DFT-r2SCAN gives SbSe glass (atomic ratio Sb:Se = 32:68) (remark: a learned potential made the glass) a static dielectric constant of 26.0.
DFT-r2SCAN predicts that Hf–Zr–Si–O glass (15.3 at.% Hf, 11.7 at.% Zr, 6.3 at.% Si and 66.7 at.% O) (remark: a learned potential made the glass) has a static dielectric constant of 16.039.
DFT-r2SCAN predicts that Ge–Ta–Ti–O glass (19.9 at.% Ge, 10.1 at.% Ta, 1.6 at.% Ti and 68.4 at.% O) (remark: a learned potential made the glass) has a static dielectric constant of 9.273.
DFT-r2SCAN gives amorphous In95Sn5 oxide (remark: a learned potential made the glass) a static dielectric constant of 17.532.
DFT-r2SCAN predicts that Ta–Al–Zr–O glass (16.9 at.% Ta, 11.3 at.% Al, 4.2 at.% Zr and 67.6 at.% O) (remark: a learned potential made the glass) has a static dielectric constant of 14.645.
DFT-r2SCAN gives In–Zn–O glass (35.4 at.% In, 5.8 at.% Zn and 58.8 at.% O) (remark: a learned potential made the glass) a static dielectric constant of 16.589.
DFT-r2SCAN gives Si–Mg–O–N glass (29.5 at.% Si, 9.8 at.% Mg, 44.3 at.% O and 16.4 at.% N) (remark: a learned potential made the glass) a static dielectric constant of 6.85.
DFT-r2SCAN predicts that Si–Mg–O–N glass (24.2 at.% Si, 16.8 at.% Mg, 46.6 at.% O and 12.4 at.% N) (remark: a learned potential made the glass) has a static dielectric constant of 7.687.
DFT-r2SCAN predicts that Zr–Hf–O glass (22.3 at.% Zr, 11 at.% Hf and 66.7 at.% O) (remark: a learned potential made the glass) has a static dielectric constant of 23.439.